Simulation summary

Compound & Symmetry & Functional & Remark & Result \\
\hline
copper dichloride & P4/mmm & GFN1-xTB (tight binding) & - & cell volume V 70.51 Å³; number of formula units Z 1 \\
zinc-blende MnN & F-43m & DFT-r2SCAN & - & unit cell volume 75.75 Å³; number of formula units Z 4 \\
MnFeGa & P63/mmc & DFT-r2SCAN & - & volume of the unit cell (Z = 2) 79.92 Å³; volume per atom 13.32 Å³ \\
BrH$_{2}$Sc & R$\bar{3}$m & r2SCAN+rVV10 & - & unit cell volume (hexagonal axes, 24 atoms) 314.9 Å³; volume per atom 13.12 Å³ \\
BaS$_{3}$Ta & P6$_{3}$/mmc & DFT-PBE & - & volume of the conventional unit cell 238.8 Å³; number of formula units Z 2 \\
BrCl$_{3}$Li$_{4}$ & Pm$\bar{3}$m & DFT-r2SCAN & - & unit cell volume (8 atoms) 141.8 Å³ \\
Cu$_{2}$MgSeSiTe$_{3}$ & Cm & PET-MAD-S 1.6+D3(BJ) (machine-learned potential) & - & unit cell volume (Z = 2) 411.5 Å³ \\
HgAlTeI & P3m1 & DFT-HSE06 & - & unit cell volume 159.7 Å³; number of formula units Z 1 \\
Br$_{2}$CsF$_{2}$Rb & I4mm & DFT (LDA) & - & unit cell volume (12 atoms) 318.1 Å³ \\
FeMn2Pt3 & P3m1 & DFT-HSE06 & not the ground state & unit cell volume 90.30 Å³; number of atoms in the cell 6 \\
beta-Ta2H & C222 & DFT-r2SCAN & - & volume of the unit cell (Z = 2) 77.34 Å³ \\
BaSr3O4 & Cmmm & rigid-ion Morse (force field) & - & unit cell volume (16 atoms) 287.1 Å³; volume per atom 17.94 Å³ \\
Ga$_{4}$In$_{2}$N$_{3}$Sb$_{3}$ & Cm & DFT-r2SCAN & - & volume of the conventional unit cell 485.3 Å³; number of formula units Z 2 \\
Al$_{3}$Nb$_{2}$Ni & R$\bar{3}$m & DFT-r2SCAN & - & unit cell volume (hexagonal axes) 266.7 Å³; number of formula units Z 3 \\
CdSe$_{4}$SnZn & I$\bar{4}$ & MACE-MPA-0 (machine-learned potential) & - & unit cell volume 401.3 Å³; number of atoms in the cell 14 \\
Co2GaB & Pmm2 & DFT-r2SCAN & - & cell volume 465.6 Å³; number of formula units Z 12; volume per atom 9.700 Å³ \\